DFT-HSE06 gives the Zr$_\text{Hf}$-Sr$_\text{Hf}$ complex in o-HfO$_{2}$ [Pca2$_{1}$, #29] (remark: the host may rearrange around Sr_Hf–Zr_Hf(+2); the host may rearrange around Sr_Hf(+2)) a binding energy of the complex for Fermi level at the host's own trapped hole's level (> 0 is attractive) of 0.02 eV.